Simulation summary

When LaPtAl4Ge2 (space group R-3m) is calculated with r²SCAN, the colour CIELAB (L*) is 77, the colour CIELAB (a*) is -1, the colour CIELAB (b*) is 3 and the colour CIELAB (C*) is 4.